Simulation summary

1. LiNiOF2 (P21/c): r2SCAN+U ⟨V_Bader⟩(Li) 2.8 Å^3, ⟨V_Bader⟩(Ni) 9.1 Å^3, ⟨V_Bader⟩(O) 11.1 Å^3, ⟨V_Bader⟩(F) 12.5 Å^3
2. Ba₂YSnO₆ (Fm3̄m, #225): r²SCAN ⟨V_Bader⟩(Ba) 23.6 Å^3, ⟨V_Bader⟩(Y) 11.7 Å^3, ⟨V_Bader⟩(Sn) 9.5 Å^3, ⟨V_Bader⟩(O) 14.6 Å^3
3. olivine-type NaErGeO₄: r²SCAN ⟨V_Bader⟩(Na) 8.3 Å^3, ⟨V_Bader⟩(Er) 13.2 Å^3, ⟨V_Bader⟩(Ge) 8.0 Å^3, ⟨V_Bader⟩(O) 16.3 Å^3
4. ordered Ba₁.₇₅Sr₁.₂₅MoN₄ (P2₁, #4): r²SCAN ⟨V_Bader⟩(Ba) 26.7 Å^3, ⟨V_Bader⟩(Sr) 18.4 Å^3, ⟨V_Bader⟩(Mo) 11.8 Å^3, ⟨V_Bader⟩(N) 19.5 Å^3
5. TlThF5 (P21/c): r²SCAN ⟨V_Bader⟩(Tl) 29.4 Å^3, ⟨V_Bader⟩(Th) 16.0 Å^3, ⟨V_Bader⟩(F) 14.0 Å^3
6. Sr₂Pt₄SnBi₃ (P4̄m2, #115): r2SCAN+rVV10 ⟨V_Bader⟩(Sr) 20.0 Å^3, ⟨V_Bader⟩(Pt) 27.1 Å^3, ⟨V_Bader⟩(Sn) 23.0 Å^3, ⟨V_Bader⟩(Bi) 25.2 Å^3
7. NaCoRhF₆ (P312, #149): r2SCAN+U ⟨V_Bader⟩(Na) 8.2 Å^3, ⟨V_Bader⟩(Co) 9.4 Å^3, ⟨V_Bader⟩(Rh) 12.2 Å^3, ⟨V_Bader⟩(F) 14.5 Å^3
8. Gd₂TeSe₂ (Immm, #71): r2SCAN+rVV10 ⟨V_Bader⟩(Gd) 17.9 Å^3, ⟨V_Bader⟩(Te) 51.1 Å^3, ⟨V_Bader⟩(Se) 37.6 Å^3
9. CaPd₂Zn₄ (P4₂/mnm, #136): r²SCAN ⟨V_Bader⟩(Ca) 13.7 Å^3, ⟨V_Bader⟩(Pd) 22.5 Å^3, ⟨V_Bader⟩(Zn) 14.7 Å^3
10. calcium hafnate (Imma, #74): r²SCAN ⟨V_Bader⟩(Ca) 12.2 Å^3, ⟨V_Bader⟩(Hf) 9.8 Å^3, ⟨V_Bader⟩(O) 14.1 Å^3
11. TiTaAu (P4/nmm): r²SCAN ⟨V_Bader⟩(Ti) 10.8 Å^3, ⟨V_Bader⟩(Ta) 19.8 Å^3, ⟨V_Bader⟩(Au) 21.1 Å^3
12. AgGeTe₃ (Cc, #9): r2SCAN+rVV10 ⟨V_Bader⟩(Ag) 24.6 Å^3, ⟨V_Bader⟩(Ge) 19.9 Å^3, ⟨V_Bader⟩(Te) 36.5 Å^3
13. BaPdZn (P2₁3, #198): r²SCAN ⟨V_Bader⟩(Ba) 29.6 Å^3, ⟨V_Bader⟩(Pd) 29.3 Å^3, ⟨V_Bader⟩(Zn) 22.5 Å^3
14. K₂Pd₃PaS₆ (Fmmm, #69): r²SCAN ⟨V_Bader⟩(K) 22.0 Å^3, ⟨V_Bader⟩(Pd) 19.9 Å^3, ⟨V_Bader⟩(Pa) 18.4 Å^3, ⟨V_Bader⟩(S) 27.8 Å^3
15. Sr₂Pd₃InSn₄ (P4̄m2, #115): r²SCAN ⟨V_Bader⟩(Sr) 20.0 Å^3, ⟨V_Bader⟩(Pd) 24.8 Å^3, ⟨V_Bader⟩(In) 24.0 Å^3, ⟨V_Bader⟩(Sn) 26.0 Å^3
16. ScZr2AgN (P4/mmm): r²SCAN ⟨V_Bader⟩(Sc) 11.4 Å^3, ⟨V_Bader⟩(Zr) 16.1 Å^3, ⟨V_Bader⟩(Ag) 31.1 Å^3, ⟨V_Bader⟩(N) 13.0 Å^3